Simulation summary

Q: What does r2SCAN meta-GGA give for RhBaF5 (space group #19) (at T = 600 K)?
A: The lattice contribution to the thermal conductivity is 0.87 W m⁻¹ K⁻¹, the κ_L (isotopically pure) is 0.87 W m⁻¹ K⁻¹, the lattice thermal conductivity of a polycrystal with 100 nm grains is 0.83 W m⁻¹ K⁻¹, the thermal diffusivity α (lattice only) is 0.31 mm²/s, the C_V/V is 2.79 MJ/(m³ K) and the heat-capacity-weighted anharmonic linewidth (% of frequency) is 7.8.